- Co4FeMn3Sb2 (I4/mmm): r²SCAN (remark: the magnetic order is undecided) total magnetic moment per formula unit 19.51 μB
- Ni3Pt2Co2 (C2/m): r²SCAN net magnetic moment 6.60 μB/formula unit
- MnRh3O6 (Cmmm): r²SCAN (remark: another spin order may be lower) total spin moment 4.48 μB/formula unit
- BiSc4S2 (P63/mmc): r2SCAN+rVV10 total spin moment 0.00 μB per formula unit
- Ta2Sc5B12 (R-3m): r²SCAN magnetic moment per formula unit 0.00 μB
- EuIrGe3 (I4mm): LDA (remark: in its own antiferromagnetic order) total spin moment per formula unit 0.00 μB
- TiHfNBr2 (P3m1): r²SCAN magnetic moment per formula unit 0.00 μB
- Ti6Mg22O27 (P2/m): r²SCAN magnetic moment 0.00 μB per formula unit
- TiTaCoAl3 (Amm2): r²SCAN (remark: another spin order may be lower) magnetic moment per formula unit 1.51 μB
- CsK2MnS4 (I-42m): mBJ (remark: another spin order may be lower) net magnetic moment per f.u. 2.0 μ_B
- Mn5Co6Ge (Immm): r²SCAN total spin moment 21.00 μB per formula unit
- NiVP (Pnma): r²SCAN magnetic moment per formula unit 0.00 μB
- Mn2CoAl (F-43m): TASK (remark: doubtful: the run may have ended in a false, metastable or unconverged electronic or spin state) total magnetic moment 8.23 μB per formula unit
- AlCd4PS4 (I-4): r²SCAN total magnetic moment per formula unit 0.00 μB
- VGe (Pm-3m): r²SCAN net magnetic moment per f.u. 0.00 μ_B
- H2SeO4 (P-4): r2SCAN+rVV10 total spin moment per formula unit 0.00 μB
- Ga5Rh4Fe (P4/mmm): r²SCAN total magnetic moment 0.00 μB per formula unit
- Co2Ga5Ge (C2/m): r²SCAN magnetic moment 0.31 μB per formula unit
- Ni5Cr (P4/mmm): r2SCAN+rVV10 (remark: another spin order may be lower) magnetic moment per formula unit 3.68 μB
- Sn3HfO8 (P2): r²SCAN net magnetic moment per f.u. 0.00 μ_B
- GeO2 (Pnma): HSE06 total magnetic moment 0.00 μB per formula unit
- RuLaGe3 (Pm-3n): r²SCAN M_tot 0.00 μB per formula unit
- PtLaSi2 (Immm): r²SCAN total spin moment 0.00 μB/formula unit
- FeZrH2 (Cmcm): PBE total spin moment 0.00 μB per formula unit